Y3MgRh2 in P4/mmm
functional: r2SCAN meta-GGA
absorptive part of the interband relative permittivity at 3 eV: 10
absorptive part of the interband relative permittivity at 5 eV: 9.0

Co2Ge2Zr in I4/mmm
functional: r2SCAN meta-GGA
absorptive part of the interband relative permittivity at 3 eV: 14
absorptive part of the interband relative permittivity at 5 eV: 13

MoRh9Ti2 in P4/mmm
functional: r2SCAN meta-GGA
absorptive part of the interband relative permittivity at 3 eV: 29
absorptive part of the interband relative permittivity at 5 eV: 6.4

Sc2NiSi in P21/m
functional: r2SCAN meta-GGA
absorptive part of the interband relative permittivity at 3 eV: 10
absorptive part of the interband relative permittivity at 5 eV: 7.9

Al3HfRu4 in Pmmm
functional: r2SCAN meta-GGA
absorptive part of the interband relative permittivity at 0.5 eV: 41
absorptive part of the interband relative permittivity at 0.75 eV: 32
absorptive part of the interband relative permittivity at 1 eV: 20
absorptive part of the interband relative permittivity at 1.25 eV: 15
absorptive part of the interband relative permittivity at 1.5 eV: 11
absorptive part of the interband relative permittivity at 2 eV: 8.1

C5Ru6Th2 in P4/mbm
functional: r2SCAN meta-GGA
absorptive part of the interband relative permittivity at 0.5 eV: 57
absorptive part of the interband relative permittivity at 0.75 eV: 42
absorptive part of the interband relative permittivity at 1 eV: 28
absorptive part of the interband relative permittivity at 1.25 eV: 28
absorptive part of the interband relative permittivity at 1.5 eV: 32
absorptive part of the interband relative permittivity at 2 eV: 21

Mo8TaW3 in Cmmm
functional: r2SCAN meta-GGA
absorptive part of the interband relative permittivity at 0.5 eV: 34
absorptive part of the interband relative permittivity at 0.75 eV: 25
absorptive part of the interband relative permittivity at 1 eV: 24
absorptive part of the interband relative permittivity at 1.25 eV: 24
absorptive part of the interband relative permittivity at 1.5 eV: 28
absorptive part of the interband relative permittivity at 2 eV: 28

AlNiPd2 in Fm-3m
functional: r2SCAN meta-GGA
absorptive part of the interband relative permittivity at 3 eV: 12
absorptive part of the interband relative permittivity at 5 eV: 5.7